First-principles data

formula  space group  system  functional  remark  result
Na3SbO4 (sodium orthoantimonate)  #13  free holes  r2SCAN + SOC  The holes are so heavy that they may hop rather than move in bands, which the calculation assumes  S (900 K, doping 1e+18 cm⁻³) 873 μV/K; S (900 K, doping 1e+19 cm⁻³) 674 μV/K; S (900 K, doping 1e+20 cm⁻³) 476 μV/K; S (900 K, doping 1e+21 cm⁻³) 276 μV/K
Mg3Al14O24  #8  -  r2SCAN with HSE06 band edges  only lower bounds  p-type pinning level above the valence band edge 2.46 eV; depth of the n-type pinning level below E_C 1.39 eV